{"compound": "In2GaAlAs3P", "space_group": "Cm", "method": "HSE", "frequency of the lowest Γ-point optical mode (negative values denote imaginary frequencies) [cm^-1]": 55.03}
{"compound": "α-aluminum(III) oxide", "system": "La_{Al}–Va_{Al} pair", "method": "HSE", "remark": "La_Al–v_Al(-3) may not be converged; La_Al–v_Al can rearrange into a lower defect", "total magnetic moment in charge state -3 [μB]": 0}
{"compound": "orthorhombic BaIrCuAl5", "space_group": "Imm2", "method": "r²SCAN", "K0 [GPa]": 73}
{"compound": "CaAg2Al", "space_group": "Pnma", "method": "r²SCAN", "interband ε2 at 3 eV": 6.6, "interband ε2 at 5 eV": 5.2}
{"compound": "K2CeS3", "space_group": "C2/m", "method": "r2SCAN+rVV10 shifted to the HSE06 gap", "calculated onset energy in excess of the band gap Eg [eV]": 0.10, "absorption threshold for vertical transitions at α = 10 μm⁻¹ [eV]": 2.59, "linear absorption coefficient (direct transitions, 589 nm) [per μm]": 0.00, "theoretical maximum power conversion efficiency of a 0.5 μm thick solar cell from direct absorption [%]": 11.8}
{"compound": "SrGa2O4", "space_group": "P21/c", "system": "interstitial O", "method": "HSE", "(+/2+) CTL above the VBM [eV]": 0.03, "(+/2+) CTL below the CBM [eV]": 4.90, "(0/+) CTL above the VBM [eV]": 1.49, "(0/+) CTL below the CBM [eV]": 3.44, "(2-/0) CTL above the VBM [eV]": 3.22, "(2-/0) CTL below the CBM [eV]": 1.71}
{"compound": "BaSrCu2Se2F2", "space_group": "P4mm", "method": "r²SCAN", "number of electrons in occupied 2p states per F atom": 5.7, "occupied F 2p band center relative to the valence band maximum [eV]": -5.89}
{"compound": "tetragonal Zr4Zn3In", "space_group": "P4/mmm", "method": "BEEF-vdW", "calculated band gap [eV]": 0.00}
{"compound": "orthorhombic Sr6Au2Zn", "space_group": "Fmmm", "method": "r2SCAN+rVV10", "layer-to-layer distance in the crystal [Å]": 7.10, "shortest interatomic distance between layers [Å]": 4.36}
{"compound": "monoclinic Na3Pu2VSe6", "space_group": "C2/m", "method": "r²SCAN", "avg. Bader vol. (Na) [Å3]": 9.7, "avg. Bader vol. (Pu) [Å3]": 20.8, "avg. Bader vol. (V) [Å3]": 12.4, "avg. Bader vol. (Se) [Å3]": 35.8}
{"compound": "hexagonal Ti4GeB2N2", "space_group": "P-6m2", "method": "r²SCAN", "ρph(300 K) along the best-conducting direction (r2SCAN) [micro-ohm cm]": 19.25, "r2SCAN electrical resistivity anisotropy ratio (max/min)": 1.38, "phonon contribution to the resistivity at 77 K (Ziman formula, r2SCAN meta-GGA) [micro-ohm cm]": 1.52, "temperature coefficient of resistivity (TCR) due to electron-phonon scattering at 300 K [% per K]": 0.461, "Drude relaxation time at 300 K (r2SCAN) [fs]": 9.1, "unscreened plasma frequency ωp from the r²SCAN functional [eV]": 5.03}
{"compound": "cubic zinc aluminum selenide (ZnAl2Se4)", "space_group": "Fd-3m", "method": "r²SCAN", "total (electronic + ionic) dielectric constant": 12.0}
{"compound": "monoclinic Ba6BiSb2I3", "space_group": "C2/m", "method": "r2SCAN+rVV10", "Vzz at the Bi nucleus [×10²¹ V/m²]": 11.9, "η of the EFG at Bi": 0.08, "absolute value of the nuclear quadrupole coupling constant of bismuth [MHz]": 121, "highest nuclear quadrupole resonance frequency of bismuth [MHz]": 20.2, "Vzz at the Sb nucleus [×10²¹ V/m²]": 5.12, "η of the EFG at Sb": 0.05}
{"compound": "orthorhombic MgNiAl4", "space_group": "Cmcm", "method": "r²SCAN", "average Mg Bader charge [e]": 1.58, "average Ni Bader charge [e]": -3.86, "average Al Bader charge [e]": 0.57}
{"compound": "rhombohedral scandium sesquioxide (Sc2O3)", "space_group": "R-3c", "system": "point defect Co_{i}", "method": "r2SCAN, against HSE06's band edges", "ionization energy of the deepest defect level, measured from the nearer band edge [eV]": 2.97}
{"compound": "tetragonal SrIrBN", "space_group": "P4/nmm", "method": "r²SCAN", "unscreened Drude ħω_p [eV]": 5.22, "minimum unscreened plasma energy over polarizations [eV]": 0.44, "lowest plasmon excitation energy [eV]": 3.19, "transparency bandwidth above the plasmon resonance [eV]": 0.00, "fraction of incident sunlight absorbed by an opaque specimen [%]": 41}
{"compound": "monoclinic potassium neodymium double tungstate (KNdW2O8)", "space_group": "C2/m", "method": "r²SCAN", "remark": "4f levels left out", "calculated smallest direct gap [eV]": 4.11, "calculated band-gap energy (incl. SOC) [eV]": 4.03, "calculated direct band gap with SOC [eV]": 4.04}
{"compound": "orthorhombic Ti2VIr(011)", "space_group": "Ama2", "system": "outermost layer Ti2Ir, subsurface V", "method": "r²SCAN", "work function Φ [eV]": 4.26}
{"compound": "tetragonal Ti2Ni2Zn", "space_group": "P4/mbm", "method": "r²SCAN", "formation energy per atom [eV/atom]": -0.39}
{"compound": "a-O-Ge (33.3 at.% Ge, balance O)", "system": "point defect P_{O}, avg. over sites", "method": "HSE", "remark": "this method missed its lab check; a learned potential made the glass; often inside a band", "vertical transition level (0 → -1) relative to the valence band maximum [eV]": 5.24, "0 → -1 charge transition level below the conduction band bottom, atoms fixed in the relaxed structure of charge state 0 [eV]": -0.03}
{"compound": "tetragonal LiMg9Zr10N20", "space_group": "I-4", "method": "r²SCAN", "calculated band gap [eV]": 0.00}
{"compound": "rhombohedral Ni3Co3S8", "space_group": "R-3m", "method": "r²SCAN", "average Ni Bader charge [e]": 0.60, "average Co Bader charge [e]": 0.77, "average S Bader charge [e]": -0.51}
{"compound": "monoclinic KNbO2", "space_group": "Cm", "method": "HSE", "calculated smallest direct gap [eV]": 2.03, "calculated band-gap energy (incl. SOC) [eV]": 1.90}
{"compound": "cubic Y3ScO6", "space_group": "Ia-3", "system": "point defect Zr_{Sc}, growth conditions most conducive to defect formation", "method": "r2SCAN with HSE06 band edges", "remark": "further charges may be stable", "energy of defect formation with the Fermi level at the gap centre [eV]": -1.70}
{"compound": "monoclinic MnSbS2Br", "space_group": "C2/m", "method": "r2SCAN+rVV10", "occupied S 3p band center relative to the valence band maximum [eV]": -3.32, "number of electrons in occupied 4p states per Br atom": 5.6, "occupied Br 4p band center relative to the valence band maximum [eV]": -2.84}
{"compound": "alpha-PbO2-type magnesium difluoride", "system": "point defect Y_{Mg}", "method": "r2SCAN with HSE06 band edges", "remark": "further charges may be stable", "no. of unpaired electrons for defect charge +1": 0.00, "no. of unpaired electrons for defect charge 0": 1}
{"compound": "cubic BaSrCrTaO6", "space_group": "F-43m", "system": "pressure: 6 GPa", "method": "HSE", "remark": "not the ground state", "max. atomic spin moment ms [μB]": 2.549}
{"compound": "Ca3WO6", "space_group": "P21/c", "system": "electrons", "method": "HSE06 + spin-orbit coupling", "S at carrier concentration 1e+18 cm⁻³ and T = 600 K [uV/K]": -678, "S at carrier concentration 1e+19 cm⁻³ and T = 600 K [uV/K]": -481, "S at carrier concentration 1e+20 cm⁻³ and T = 600 K [uV/K]": -292, "S at carrier concentration 1e+21 cm⁻³ and T = 600 K [uV/K]": -140}
{"compound": "BaRhF5", "space_group": "P212121", "method": "r2SCAN shifted to the HSE06 gap", "static refractive index n(0)": 1.69, "clamped-ion dielectric permittivity ε(∞)": 2.84, "refractive index at a wavelength of 589 nm": 1.71, "long-wavelength refractive-index anisotropy": 0.031, "birefringence (λ = 589 nm)": 0.038, "Abbe no.": 39}
{"compound": "triclinic Mg4In5Bi2", "space_group": "P-1", "method": "r²SCAN", "g(EF) [per eV per atom]": 0.38}
{"compound": "hexagonal Zr6SnSb2", "space_group": "P-62m", "method": "r²SCAN", "number of electrons in occupied 5s states per Sb atom": 1.5, "Sb 5s-band center vs. EF (occupied states) [eV]": -10.46, "number of electrons in occupied 5p states per Sb atom": 3.7, "Sb 5p-band center vs. EF (occupied states) [eV]": -3.84}
{"compound": "CuAu-ordered copper indium disulfide", "system": "+3% (110) biaxial strain", "experiment": "unstrained CuInS2 (tetragonal, I-42d): band gap 1.5 eV (direct)", "method": "LC-ωPBE", "calculated band gap [eV]": 6.14}